{"formula": "monoclinic ZrO2", "sg": "P21/c", "case": "C on O's site next to N on O's site", "xc": "r2SCAN", "remark": "a level of C_O–N_O may be missing", "metastable E(+4/+5) - E_VBM [eV]": 2.79, "metastable E(+3/+4) - E_VBM [eV]": 0.43, "metastable E(0/+1) - E_VBM [eV]": 3.09, "metastable E(−1/0) - E_VBM [eV]": 2.92, "metastable E(−2/−1) - E_VBM [eV]": 3.23, "metastable E(−3/−2) - E_VBM [eV]": 2.40}
{"formula": "Na2SnGeCl6", "sg": "R3", "xc": "PET-MAD-S 1.6 (machine-learned potential)", "bulk modulus K [GPa]": 7}
{"formula": "CePt2Al2", "sg": "P4/nmm", "xc": "r2SCAN", "net spin moment [μB/atom]": 0.00}
{"formula": "CaHClF2", "sg": "P21/m", "xc": "r2SCAN shifted to the HSE06 gap", "RI at 589 nm (along b)": 1.62, "refractive index n for 589 nm light polarised almost normal to the a–b plane": 1.64, "n(589 nm) at 4° from the a axis": 1.69}
{"formula": "BaLa2(TeO6)(O2)", "sg": "P-1", "xc": "r2SCAN", "Ba root mean square displacement (1D RMSD) at 0 K [Å]": 0.042, "La root mean square displacement (1D RMSD) at 0 K [Å]": 0.033, "Te root mean square displacement (1D RMSD) at 0 K [Å]": 0.031, "O root mean square displacement (1D RMSD) at 0 K [Å]": 0.065}
{"formula": "GdAg2", "sg": "I4/mmm", "xc": "optB88-vdW", "formation energy per atom [eV atom⁻¹]": -0.33}
{"formula": "SrPdAu11", "sg": "C2/m", "xc": "r2SCAN", "unscreened Drude ħω_p [eV]": 5.12, "smallest principal Drude plasma energy ħω_p [eV]": 4.08, "Q_LSP (−ε′/ε″) at 633 nm": 0.63, "absorptance averaged over the solar spectrum in the opaque limit [%]": 34, "visible light transmission (VLT) through a 10 nm film [%]": 35, "width of the hyperbolic frequency range [eV]": 0.00}
{"formula": "GaSb/In0.6875Al0.25Ga0.0625P0.375Sb0.625 on InAs(110)", "xc": "HSE06+SOC", "valence band step from In0.6875Al0.25Ga0.0625P0.375Sb0.625 to GaSb [eV]": 0.328, "calculated E_g(GaSb) [eV]": 0.619}
{"formula": "Nb12Sn3Sb", "sg": "Pmmm", "xc": "r2SCAN", "volume [Å3/atom]": 18.6}
{"formula": "BeCdGe2P4", "sg": "I-4", "xc": "LDA", "m_h* (harmonic average over directions) [m₀]": 0.224, "ΔE_mix vs. I-42d CdGeP2 and I-42d BeGeP2 [meV/atom]": 35.89}
{"formula": "Si64Se", "sg": "P-43m", "xc": "r2SCAN", "net spin moment [μB/atom]": 0.00}
{"formula": "Na6BaI8", "sg": "Fm-3m", "case": "(2 1 0) slab", "xc": "r2SCAN", "surface energy [J/m2]": 0.20}